Calculated properties

Calculations on the GaAs/In$_{0.125}$Ga$_{0.875}$As$_{0.4375}$P$_{0.5625}$ interface on GaAs(001) with HSE06 with spin–orbit coupling yield a ΔE$_c$ (In$_{0.125}$Ga$_{0.875}$As$_{0.4375}$P$_{0.5625}$ relative to GaAs) of 0.176 eV, a ΔE$_v$ (GaAs relative to In$_{0.125}$Ga$_{0.875}$As$_{0.4375}$P$_{0.5625}$) of 0.189 eV, a calculated bandgap of GaAs of 1.304 eV and a calculated bandgap of In$_{0.125}$Ga$_{0.875}$As$_{0.4375}$P$_{0.5625}$ of 1.669 eV.